Calculated properties

Formula & Space group & Method & Result \\
\hline
Be$_{2}$Si$_{3}$CN$_{4}$ & Cmc2$_{1}$ & hybrid DFT (HSE06) & cell volume (Z = 4) 346.8 Å³; volume per atom 8.670 Å³ \\
Be$_{3}$MgO$_{4}$ & P3m1 & MACE-MPA-0 (machine-learned potential) & cell volume 66.31 Å³; number of atoms in the cell 8 \\
InScN$_{2}$ & P$\bar{4}$m2 & revPBE & cell volume 62.95 Å³; number of formula units Z 1 \\
Ge$_{2}$BrF$_{3}$ & P2$_{1}$2$_{1}$2$_{1}$ & r2SCAN+rVV10 & cell volume 468.0 Å³; number of formula units Z 4 \\